DFT results

compound; space group; case; theory; remark; result
Cs2VCl4F2; C2/m; -; r2SCAN+U+rVV10; -; heat of formation -2.3 eV/atom
Cu2ZnSiTe3S; Cm; -; r2SCAN; -; V/N 24 A^3/atom
C15H16N2O2; P-1; -; r2SCAN+rVV10; -; "convex hull distance ΔE_hull 168 meV/atom; cohesive energy per atom 4.97 eV/atom; D_calc 1.33 g/cm^3"
Hf3TiO8; C2/m; on the lattice of Hf3ZrO8; PBEsol; -; lowest zone-center optical phonon frequency (negative if imaginary) -106.0 1/cm
Sr3Fe2SnO9; P-3m1; -; r2SCAN+U; -; DOS at EF with SOC 0.10 per eV per atom
Na2MnNpS4; P2/m; -; r2SCAN; -; splitting between the top valence band and the next same-spin band 0.22 eV
FePdTeO6; C2; -; HSE06; -; maximum absolute local magnetic moment on Fe (atomic-sphere integration) 3.55 μB
Sc2MgO; R-3m; -; r2SCAN; -; "mean Sc Bader volume 13.8 Å³; mean Mg Bader volume 15.1 Å³; mean O Bader volume 12.3 Å³"
LaAu2ZnAl2; P-3m1; -; PBEsol; -; "C33 123.8 GPa; C44 24.01 GPa; ħω_p (directional average) 4.921 eV; ωp (basal plane) 5.441 eV; Drude plasma frequency for light polarized along c 3.663 eV; product of resistivity and electron mean free path, averaged over directions 12.52 10⁻¹⁶ Ω m²"
PtPb4; P4/nbm; -; r2SCAN; -; "absorptive part of the interband relative permittivity at 0.5 eV 98; absorptive part of the interband relative permittivity at 0.75 eV 73; absorptive part of the interband relative permittivity at 1 eV 58; absorptive part of the interband relative permittivity at 1.25 eV 45; absorptive part of the interband relative permittivity at 1.5 eV 35; absorptive part of the interband relative permittivity at 2 eV 18"
Sr2RhSbO6; P21/c; (010) surface, ending in 2 O over Sr; r2SCAN; -; "offset of occupied surface levels above the VB edge 0.26 eV; surface LUMO depth below the bulk conduction band minimum 0.25 eV; isotropic surface stress f (tensile positive) 0.3 N/m"
Nb5TiC3N3; P3m1; -; EV93; -; net spin moment 0.1 Bohr magnetons per atom
SiTe; Cm; -; r2SCAN+SOC; The undoped crystal's own electrons and holes change the coefficient by 10 μV/K or more up to 10¹⁸ per cm³ at 600 K and up to 10¹⁹ at 900 K, and the second set's often at heavier doping and lower temperature too. Those values, of which some even have their sign reversed, hang on the gap, and on giving electrons and holes the same relaxation time. r2SCAN usually makes a gap too narrow. HSE06 gives these bands a gap of 0.92 eV; "Seebeck coefficient S of the undoped material at 300 K along the principal axis of lowest conductivity -368 μV K⁻¹; Seebeck coefficient S of the undoped material at 600 K along the principal axis of lowest conductivity -241 μV K⁻¹; Seebeck coefficient S of the undoped material at 900 K along the principal axis of lowest conductivity -285 μV K⁻¹"
La8O8Te3Se; P4/mmm; -; r2SCAN; -; "5d orbital population per La atom (occupied states) 1.3; centroid of the occupied La 5d PDOS (E_VBM = 0) -3.32 eV; 4f orbital population per La atom (occupied states) 0.2; centroid of the occupied La 4f PDOS (E_VBM = 0) -2.58 eV; 2p orbital population per O atom (occupied states) 4.7; centroid of the occupied O 2p PDOS (E_VBM = 0) -3.31 eV"
LiAuI4; P2_1/c; -; r2SCAN+rVV10; -; compression modulus 17 GPa
NaBiPo2; R-3m; -; r2SCAN+rVV10; -; "6s orbital population per Bi atom (occupied states) 2.0; centroid of the occupied Bi 6s PDOS (E_VBM = 0) -10.37 eV; 6p orbital population per Bi atom (occupied states) 2.6; centroid of the occupied Bi 6p PDOS (E_VBM = 0) -2.88 eV; 6p orbital population per Po atom (occupied states) 4.6; centroid of the occupied Po 6p PDOS (E_VBM = 0) -1.60 eV"